Simulation summary

[HSE06 with r2SCAN's spin-orbit shift] bilayer with BiTeBr on top of WSi2N4: theoretical lower sheet's gap = 2.73 eV
[r2SCAN + spin-orbit coupling] monoclinic cadmium hydroxide, mobile electrons: Seebeck coefficient at 900 K (doping 1e+18 per cm³) = -495 μV/K, Seebeck coefficient at 900 K (doping 1e+19 per cm³) = -300 μV/K, Seebeck coefficient at 900 K (doping 1e+20 per cm³) = -126 μV/K
[r2SCAN meta-GGA] Ta7P4 [#12]: mean Bader basin volume (Ta) = 14.6 Å³, mean Bader basin volume (P) = 17.1 Å³
[r2SCAN+rVV10] CaMg3CdTe5 [P21]: volume = 35.5 Å³/atom
[r2SCAN meta-GGA] lead orthogermanate [#139], on the lattice of Ca2GeO4: theoretical band gap = 2.09 eV
[r2SCAN + spin-orbit coupling] Fe3MnW2 [#166]: orbital moments (spins along c, Mn) = 0.030 μB, orbital moments (spins along c, Fe) = 0.073 μB, orbital moments (spins along a, W) = -0.009 μB, orbital moments (spins along a, Fe) = 0.084 μB
[G0W0 from r2SCAN, with spin-orbit coupling where it matters, averaged at 300 K, over all directions] AlIn7As8 [#216]: mean hole mass by G0W0 = 0.484 mₑ
[r2SCAN meta-GGA] Pt3Pd4Mn2 [#12]: bulk modulus = 188 GPa
[r2SCAN meta-GGA] ZnMgSe2 [#115], +2.25% biaxial strain in the (001) plane, other dimensions held: energy relative to the unstrained cell = 8.639 meV/atom, mean in-plane stress, positive in tension = 2.513 GPa
[r2SCAN + spin-orbit coupling] HgGeS [Pmmn] (remark: The undoped crystal's own electrons and holes change the coefficient by 10 μV/K or more up to 10²⁰ per cm³ at 300 K, up to 10²⁰ at 600 K and up to 10²⁰ at 900 K, and the second set's often at heavier doping and lower temperature too. Those values, of which some even have their sign reversed, hang on the overlap, and on giving electrons and holes the same relaxation time. r2SCAN can close a real gap. HSE06 gives these bands no gap): undoped conductivity over relaxation time (300 K) = 29 ×10¹⁸ per Ω m s, undoped conductivity over relaxation time (600 K) = 32 ×10¹⁸ per Ω m s, undoped conductivity over relaxation time (900 K) = 37 ×10¹⁸ per Ω m s
[r2SCAN meta-GGA] CuTiSiAs [#129]: reflectance (450 nm) = 47 %, reflectance (550 nm) = 48 %, reflectance (633 nm) = 49 %, reflectance (650 nm) = 49 %
[r2SCAN+U shifted to the HSE06 gap] GaMnTeO6 [#15]: theoretical onset above band gap = 0.30 eV, onset of direct absorption at 10 per μm = 2.81 eV, direct absorption at 589 nm = 0.00 per μm, efficiency of an ideal solar cell 0.5 μm thick by direct absorption = 11.0 %